{"compound": "Na2MnNpS4", "space_group": "P2/m, No. 10", "method": "r²SCAN", "volume of the conventional unit cell (Z = 1) [Å³]": 171.4, "volume per atom [Å³]": 21.43}
{"compound": "ZrScCu", "space_group": "P4/nmm, No. 129", "method": "SevenNet-l3i5 (machine-learned potential)", "cell volume V (Z = 2) [Å³]": 117.2}